Within r2SCAN, full-Heusler Co$_2$FeAl is found to have a cell volume (16 atoms) of 181.1 Å³ and a volume per atom of 11.32 Å³.
Within MS0, tetragonal Li$_2$AlF$_5$ (space group No. 123) is found to have a cell volume (8 atoms) of 96.93 Å³.
Within SevenNet-l3i5 (machine-learned potential), trigonal In$_2$GaN$_2$Sb (space group No. 156) is found to have a cell volume of 115.4 Å³ and a number of formula units Z of 1.
Within PET-OMat-S (machine-learned potential), orthorhombic Ta$_4$CrMn (space group No. 38) is found to have a cell volume (Z = 2) of 190.5 Å³.
Within PET-MAD-S 1.6 (machine-learned potential), famatinite-type InGa$_3$N$_4$ is found to have a cell volume of 197.2 Å³, a number of formula units Z of 2 and a volume per atom of 12.33 Å³.
tetragonal V$_2$PtSi$_2$ (space group No. 127) was studied in PBEsol, where its cell volume (Z = 2) equals 132.3 Å³.
Pd2Ni3 (space group Immm) was studied in PET-OMat-S (machine-learned potential), where its cell volume (Z = 2) equals 127.4 Å³.
CaLa2GeO6 (space group P21/c) was studied in PBE, where its cell volume equals 270.4 Å³ and its number of formula units Z equals 2.
Within r2SCAN, B2NP (space group P-4m2) is found to have a cell volume (8 atoms) of 68.84 Å³.
monoclinic ordered AlAs$_{0.25}$Sb$_{0.75}$ (space group No. 7) was studied in HSE06, where its cell volume (16 atoms) equals 441.8 Å³.
Within r²SCAN+rVV10, trigonal CdZn(OH)4 (space group P-3m1, no. 164) is found to have a cell volume of 87.80 Å³, a number of formula units Z of 1 and a volume per atom of 8.780 Å³.
Within r2SCAN, rhombohedral SnPbSe$_2$ (space group No. 166) is found to have a cell volume (hexagonal axes, Z = 3) of 340.9 Å³.
Mg2NiLi (space group Fm-3m) was studied in PBEsol, where its cell volume (16 atoms) equals 248.7 Å³.
cubic LiCuZnMn$_3$O$_8$ (space group No. 198) was studied in r²SCAN+U, where its cell volume (Z = 4) equals 553.8 Å³.
Within PBE, rhombohedral Sn$_5$C$_3$Ge$_2$ (space group No. 160) is found to have a cell volume (hexagonal axes) of 640.5 Å³ and a number of atoms in the cell of 30.
Within PBEsol, rhombohedral Mg$_3$ZnS$_4$ (space group No. 166) is found to have a cell volume (hexagonal axes) of 407.5 Å³ and a number of formula units Z of 3.